formula & space group & method & states at the Fermi level [per eV per atom] \\
\hline
NbVSe$_4$ & P$\bar{6}$m2 & r2SCAN+rVV10 & 0.21 \\
FeNi$_4$ & Immm & DFT-r2SCAN & 0.93 \\
Cu$_3$Au$_3$Zn$_2$ & Immm & DFT-r2SCAN & 0.23 \\
Ca3Mg2Zn & P4/mmm & DFT-r2SCAN & 0.72 \\
ZrFe$_3$ & R$\bar{3}$m & DFT-r2SCAN & 0.41 \\
La$_2$Pd$_3$AuGa$_4$ & P$\bar{4}$m2 & DFT-r2SCAN & 0.63 \\
Ag$_{12}$Au$_3$Ga & P4/mmm & DFT-r2SCAN & 0.27 \\
Ba3Lu2O7 & I4/mmm & DFT-r2SCAN & 0.33 \\
Ta$_3$Nb$_6$Mo & P2$_1$/m & DFT-r2SCAN & 1.16 \\
ThAu$_2$Si$_2$ & I4/mmm & DFT-r2SCAN & 0.30 \\
RhPtCu & P3m1 & DFT-r2SCAN & 0.92 \\
BaAuBi & I4$_1$md & r2SCAN+rVV10 & 0.12 \\
Rb$_2$Pu$_2$SnSe$_6$ & C2/m & r2SCAN+rVV10 & 0.051 \\
ScMgRh$_5$P$_2$ & P4/mmm & DFT-r2SCAN & 0.67 \\
AuNNb$_2$Ti & P4/mmm & DFT-r2SCAN & 0.50 \\
Hf6Fe5Zn & Immm & DFT-r2SCAN & 0.52 \\
Sc6GaAs2S3 & C2/m & DFT-r2SCAN & 0.28 \\
ZrMnCo2Ir2Al2 & P-4m2 & DFT-r2SCAN & 0.18 \\
La$_2$MgS$_3$ & P$\bar{3}$m1 & DFT-r2SCAN & 0.27 \\
Ti$_3$NiPt$_2$GaAl$_2$ & Amm2 & DFT-r2SCAN & 0.25 \\
SrZn$_2$Ge$_2$ & I4/mmm & DFT-r2SCAN & 0.32 \\
Sc3MnNi8 & R3m & DFT-r2SCAN & 0.61 \\
ZrNiZn$_5$ & P4/mmm & DFT-r2SCAN & 0.37 \\
Y$_6$Pt$_2$In & Immm & DFT-r2SCAN & 0.74 \\
Sr$_3$Y$_3$MgSe$_8$ & R$\bar{3}$m & r2SCAN+rVV10 & 0.21 \\
Cu$_6$AuGe$_2$ & Immm & DFT-r2SCAN & 0.25 \\
BaNi$_2$Al$_9$ & P6/mmm & DFT-r2SCAN & 0.32 \\
Bi2IrO6 & P42/mnm & DFT-r2SCAN & 0.17 \\
V$_6$Mn$_5$Ge & Immm & DFT-r2SCAN & 0.69 \\
TiNi12Si3 & P4/mmm & DFT-r2SCAN & 0.46 \\
La$_2$Fe$_3$Ni & R$\bar{3}$m & DFT-r2SCAN & 1.11 \\
TaPd5As & P4/mmm & DFT-r2SCAN & 0.57 \\